- orthorhombic Y2S3 (yttrium sulfide) in Pnma: HSE06 computed bandgap energy 1.41 eV; vs lab value: Y2S3 (monoclinic, P21/m): band gap = 2.58 eV